Computed values

1. Hf2 Ir1 Ru1 in P4/mmm: r2SCAN product of resistivity and electron mean free path along the least favourable axis 19.6 ×10⁻¹⁶ Ω m²
2. Fe1 Ga2 Mn1 in P4/mmm: r2SCAN shear modulus of elasticity 69 GPa, elastic modulus 175 GPa
3. Ba2InAsS5 in Cmc21: r2SCAN+rVV10 spontaneous polarisation 27.7 μC/cm², upper-bound estimate of the polarization reversal barrier E_b 87.1 meV atom⁻¹, potential-well depth of the polar phase (upper limit) 87.1 meV atom⁻¹, upper bound on the theoretical polarization switching field 42.9 MV/cm, energy difference ΔE (non-polar reference minus polar structure) 87.1 meV atom⁻¹
4. Hf2 Mg1 O5 in Cmcm: r2SCAN calculated density 7.23 g cm⁻³, energy above the lowest-energy combination of other phases 42 meV atom⁻¹, cohesive energy 7.13 eV atom⁻¹